DFT results

| Compound | Space group | Case | Theory | Remark | Dissociative adsorption barrier of gas-phase H2S (r2SCAN) [eV] |
|---|---|---|---|---|---|
| Pd8Ge | No. 139 | (301) facet | DFT-r2SCAN | on (301), with the saddle 0.71 eV below the gas | 0.00 |